DFT results

Within r2SCAN+rVV10, the (001) surface of C15H10AgN5O4 (P21) (ending in H (out of CH) over H, C, C (out of CH) and H) is found to have an outward relaxation of surface H atoms relative to the slab center of -0.04 Å.